Simulation summary

| Crystal | Space group | System | Functional | Remark | Surface energy [J m-2] |
|---|---|---|---|---|---|
| ScPt₅Ge(112) | P4/mmm, #123 | - | DFT-r2SCAN | - | 1.8 |
| rock-salt SnSb | Fm-3m | (110) surface, ending in SnSb over SnSb | r2SCAN+rVV10 | - | 0.7 |
| Ba₄Fe₃Se₁₀(011) | P2₁/c, #14 | top layer Se, then Ba and Se | r2SCAN+rVV10 | - | 0.6 |
| MnFeGa(213̄0) | P6₃/mmc, #194 | - | DFT-r2SCAN | - | 1.8 |
| Mn₃Co₄Ge(001) | I4/mmm, #139 | - | RPBE | - | 1.9 |
| CuPt2O3 | Cccm | (311) surface | r2SCAN+rVV10 | - | 1.5 |
| NdMn₂Si₂(001) | I4/mmm, #139 | - | DFT-r2SCAN | - | 1.6 |
| YAgSe₂(001) | P2₁2₁2₁, #19 | 13.6 Å thick layer | optB88-vdW | doubtful: it includes the strain energy of another functional's geometry | 0.6 |
| ScPd₃Au₃(0001) | R3̄, #148 | 9.3 Å thick layer | r2SCAN+SOC | doubtful: it includes the strain energy of another functional's geometry | 1.2 |
| LaMg₄Ni(010) | Pmma, #51 | non-spin-polarized | DFT-r2SCAN | - | 0.9 |
| HfZrNb₂Si₂(100) | I4mm, #107 | 3.8 Å thick layer | DFT-r2SCAN | - | 2.4 |
| FeNiZn₂(110) | P4/mmm, #123 | 3.7 Å thick layer | DFT (LDA) | doubtful: it includes the strain energy of another functional's geometry | 2.5 |